At the r2SCAN level, rhombohedral CaGeSi (R3m) shows a nearest neighbours (Ge–Si) of 2.48 Å and a nearest neighbours (Ca–Si) of 3.09 Å. According to r2SCAN+rVV10, trigonal Mn$_{2}$RuTe$_{6}$ (P$\bar{3}$1m) has a nearest neighbours (Ru–Te) of 2.66 Å and a nearest neighbours (Mn–Te) of 2.71 Å. According to r2SCAN+rVV10, tetragonal Ba$_{3}$Sc$_{2}$S$_{6}$ (I4/mmm) has a nearest neighbours (Sc–S) of 2.38 Å and a nearest neighbours (Ba–S) of 3.11 Å. At the r2SCAN+rVV10 level, tetragonal Ga$_{2}$HfF$_{6}$ (P4$_{2}$/mnm) shows a nearest neighbours (Hf–F) of 1.99 Å and a nearest neighbours (Ga–F) of 2.24 Å. According to r2SCAN, tetragonal La$_{5}$Au$_{2}$In (I4/mcm) has a nearest neighbours (La–Au) of 3.20 Å and a nearest neighbours (La–In) of 3.50 Å. At the r2SCAN+U level, MnWO3F2 (Cmcm) shows a nearest neighbours (W–O) of 1.75 Å, a nearest neighbours (Mn–O) of 2.05 Å and a nearest neighbours (W–F) of 2.14 Å. At the r2SCAN+rVV10 level, monoclinic Sr$_{3}$Ir$_{2}$Sb$_{4}$ (C2/m) shows a nearest neighbours (Ir–Sb) of 2.62 Å, a nearest neighbours (Sr–Ir) of 3.28 Å and a nearest neighbours (Sr–Sb) of 3.31 Å. According to r2SCAN+U, monoclinic Co$_{4}$InO$_{8}$ (C2/m) has a nearest neighbours (Co–O) of 1.83 Å and a nearest neighbours (In–O) of 2.17 Å.